DFT results

* Ca3Pd3Cu (Cmcm): r2SCAN 450 nm reflectance 42 %, 550 nm reflectance 52 %, 633 nm reflectance 53 %, 650 nm reflectance 54 %
* Mn₃Sc₂Si₄ (P2₁/c): r2SCAN elastic constant C11 168 GPa, elastic constant C12 42.7 GPa, elastic constant C13 34.4 GPa, elastic constant C22 170 GPa, elastic constant C23 34.9 GPa, elastic constant C33 248 GPa